## Na3Np3PuS8 (space group R-3m)
r2SCAN meta-GGA results
electrons per atom (filled shells, S 3p): 4.7
band centre from the Fermi level (filled shells, S 3p): -3.09 eV

## rhombohedral Sb2Te3 (space group R-3m, rhombohedral), Mo interstitial (Mo(i)), Δμ at the growth limit of lowest defect ΔHf
r2SCAN+rVV10 with HSE06 band edges results
formation energy with Fermi level at valence band top (charge +2): 2.00 eV
formation energy with Fermi level at valence band top (charge +1): 2.34 eV
formation energy with Fermi level at valence band top (charge 0): 2.63 eV

## hafnium copper phosphide (HfCu2P2) (space group P-3m1, trigonal), hole carriers
r2SCAN with spin–orbit coupling results
remark: The undoped crystal's own electrons and holes change the coefficient by 10 μV/K or more up to 10²¹ per cm³ at 300 K, up to 10²¹ at 600 K and up to 10²¹ at 900 K, and the second set's often at heavier doping and lower temperature too. Those values, of which some even have their sign reversed, hang on the overlap, and on giving electrons and holes the same relaxation time. r2SCAN can close a real gap
highest power factor over relaxation time (300 K): 0.23 ×10¹⁰ W/(m K² s)
highest power factor over relaxation time (600 K): 1.0 ×10¹⁰ W/(m K² s)
highest power factor over relaxation time (900 K): 2.8 ×10¹⁰ W/(m K² s)

## HfFeIr (space group Imma), 193Ir Mössbauer spectrum
r2SCAN meta-GGA results
isomer shift against Ir metal (Ir): 1.28 mm/s

## potassium copper plutonium selenide (K2Cu2PuSe4) (space group C2/m, monoclinic)
r2SCAN+rVV10 results
electron density of states mass: 8.9 m_e
effective density of conduction states at 300 K: 6.7e+20 per cm³
distance to the next conduction band of its spin: 0.03 eV
hole mass: 1.4 m_e
hole density of states mass: 3.3 m_e
effective density of valence states at 300 K: 1.5e+20 per cm³

## delafossite RhPdO2, temperature: 300, mass of: Rh, mass: 58.9
Boltzmann equation in r2SCAN, with Rh's mass set to 58.9 results
remark: without scattering by electrons; metallic, and in good metals electrons carry most of the heat; the lattice part leaves out scattering by electrons, so may be too high
mean lattice thermal conductivity at 300 K by the Boltzmann equation in r2SCAN, with one element's mass changed: 88.11 W/(m K)
lattice thermal conductivity in its best direction at 300 K by the Boltzmann equation in r2SCAN, with one element's mass changed: 88.40 W/(m K)
lattice thermal conductivity in its worst direction at 300 K by the Boltzmann equation in r2SCAN, with one element's mass changed: 87.97 W/(m K)
ratio of the best direction's lattice thermal conductivity to the worst's at 300 K by the Boltzmann equation in r2SCAN, with one element's mass changed: 1.00
mean lattice thermal conductivity with one isotope of each element at 300 K by the Boltzmann equation in r2SCAN, with one element's mass changed: 92.31 W/(m K)
lattice thermal conductivity along a at 300 K by the Boltzmann equation in r2SCAN, with one element's mass changed: 87.97 W/(m K)

## substitutional As on the Si site at the Er3Si5(11-21)/Si(001) interface, 1.69 x 10^14 cm^-2
r2SCAN meta-GGA results
remark: a lone dopant may differ; an idealized interface; this method failed its lab check
electron barrier: 0.54 eV
hole barrier: 0.24 eV

## cubic Si(100)/orthorhombic SiS2(010) junction, fit 2
r2SCAN+rVV10 with HSE06 band edges results
valence offset (film less substrate): 2.29 eV
conduction offset (film less substrate): -0.474 eV

## sodium copper selenide (NaCuSe3) (space group C2/c, monoclinic)
r2SCAN meta-GGA results
interband ε2 (3 eV): 4.9
interband ε2 (5 eV): 3.9

## magnesium copper arsenide (Mg2Cu6As5) (space group I4/mmm, tetragonal)
r2SCAN meta-GGA results
wavelength (dip in reflectance): 410 nm
reflectance (dip in reflectance): 41 %

## Mg2GeO4 (space group Imma)
HISS results
lowest optical phonon at the zone centre (negative if imaginary): 165.4 cm⁻¹

## InAlS3 (space group P21/m)
r2SCAN+rVV10 results
mean Bader basin volume (In): 18.2 Å³
mean Bader basin volume (Al): 4.8 Å³
mean Bader basin volume (S): 28.9 Å³

## nickel thorium nitride (NiTh4N4) (space group I4/mmm, tetragonal), compare: mixture
DFT (PBEsol) results
band gap in PBEsol: 0.00 eV

## intermetallic Ta3NbPd4 (space group I4/mmm, tetragonal)
r2SCAN meta-GGA results
calculated band gap: 0.00 eV

## C6H14AgClN2O4 (space group P21/m, monoclinic)
r2SCAN+rVV10 results
electron density of states mass: 2.5 m_e
effective density of conduction states at 300 K: 1e+20 per cm³
distance to the next conduction band: 0.05 eV
hole mass: 5.4 m_e
hole density of states mass: 7.7 m_e
effective density of valence states at 300 K: 5.4e+20 per cm³

## strontium manganese chromium oxide (SrMnCr2O8) (space group P-3m1, trigonal)
r2SCAN+U results
bulk modulus: 67 GPa

## intermetallic Co2PtAl4 (space group Imm2, orthorhombic)
PBEsol+DMFT results
largest lasting moment of a d shell in the paramagnet: 0.202 μB
largest instantaneous moment of a d shell: 1.367 μB
mass enhancement of the quasiparticles: 1.337

## AuCsSiS3 (space group C2/m, monoclinic)
r2SCAN+rVV10 results
hole mass (along b): 1.0 m_e
hole mass (at 3° from [10−1]): 1.1 m_e
hole mass (at 21° from the normal to the ab plane): 1.2 m_e

## calcium tantalum oxide (Ca6TaO8) (space group Fm-3m, cubic)
r2SCAN meta-GGA results
field gradient Vzz (Ca): 2.75 ×10²¹ V/m²
field gradient's asymmetry (Ca): 0.19
quadrupole coupling size (Ca): 2.72 MHz
highest NQR line (Ca): 0.580 MHz
field gradient Vzz (Ta): 0.00 ×10²¹ V/m²

## calcium manganese nitride (Ca3MnN3) (space group Cmcm, orthorhombic), (111)-oriented surface, top layer Ca, then Ca and N
r2SCAN meta-GGA results
moment within spheres of topmost atoms (Mn): 0.78 μB

## Hf3Ni2PdAl3 (space group P-62m)
r2SCAN meta-GGA results
reflectance (450 nm): 57 %
reflectance (550 nm): 57 %
reflectance (633 nm): 57 %
reflectance (650 nm): 56 %

## manganese tin selenide (MnSn4Se5) (space group I4, tetragonal)
r2SCAN meta-GGA results
bulk modulus: 30 GPa

## AlGeAs (space group P3m1, trigonal), temperature: 300
HSE06 hybrid DFT results
lattice thermal conductivity in its best direction at 300 K by the Boltzmann equation in HSE06: 55.26 W/(m K)
mean lattice thermal conductivity with one isotope of each element at 300 K by the Boltzmann equation in HSE06: 52.44 W/(m K)
share of the heat-carrying phonons' scattering that is by four-phonon collisions in HSE06 at 300 K: 9 %
free path beyond which half of the heat is carried at 300 K by the Boltzmann equation in HSE06: 337.0 nm
lattice thermal conductivity along a at 300 K by the Boltzmann equation in HSE06: 55.26 W/(m K)
lattice thermal conductivity along b at 300 K by the Boltzmann equation in HSE06: 55.26 W/(m K)

## Mg6NiAu5 (space group Cmmm)
r2SCAN meta-GGA results
permittivity at 633 nm (ε1): -24
permittivity at 633 nm (ε2): 20

## Rb3KZn2Sn2 (space group Pm)
r2SCAN meta-GGA results
energy above hull: 2 meV/atom
cohesive energy: 1.81 eV/atom
density: 3.57 g/cm³
formation energy with spin-orbit coupling: -0.237 eV/atom

## lutetium molybdenum oxide (Lu2Mo3O12) (space group C2/c, monoclinic)
r2SCAN meta-GGA results
gap slope with pressure: 9.8 meV/GPa
calculated gap slope with log volume: -0.83 eV
calculated least direct gap slope with log volume: -0.51 eV
hydrostatic bulk modulus: 84.2 GPa

## Zn6Ga8Al (space group P-31m)
r2SCAN meta-GGA results
plasma frequency: 8.43 eV
rms Fermi velocity: 12.2 ×10⁵ m/s
resistivity times mean free path: 8.92 ×10⁻¹⁶ Ω m²
lowest plasma frequency: 7.61 eV
highest plasma frequency: 9.87 eV
resistivity times mean free path along best axis: 6.82 ×10⁻¹⁶ Ω m²

## yttrium silver selenide (YAg3Se3) (space group R-3, rhombohedral)
r2SCAN meta-GGA results
shear modulus: 22.2 GPa
Young's modulus: 57.5 GPa
Poisson ratio: 0.29
density: 6.47 g/cm³
hydrostatic bulk modulus: 46.2 GPa
universal anisotropy index: 0.44

## titanium gallium aluminum germanide (Ti4Ga2AlGe5) (space group I-4m2, tetragonal)
r2SCAN meta-GGA results
permittivity at 633 nm (ε1): 9.9
permittivity at 633 nm (ε2): 24

## intermetallic Ta3MoCr8 (space group P3m1, trigonal)
r2SCAN meta-GGA results
shear modulus: 81.6 GPa
Young's modulus: 222 GPa
Poisson ratio: 0.36
density: 10.8 g/cm³
hydrostatic bulk modulus: 262 GPa
universal anisotropy index: 0.05

## cesium rubidium chromium oxide (CsRb2CrO4) (space group I-42m, tetragonal)
r2SCAN+U results
mean electron mass: 2.90 m_e

## AgBa2O2Cl (space group R-3m, rhombohedral)
r2SCAN+rVV10 results
mean electron mass: 1.20 m_e